First-principles data

crystal; space group; functional; result
orthorhombic IrRuGeSi; Cmmm; optPBE-vdW; unit-cell volume (Z = 4) 225.1 Å³
orthorhombic ordered Ga0.75Al0.25P0.25As0.75; Pmm2; GGA-PBEsol; unit-cell volume (8 atoms) 176.4 Å³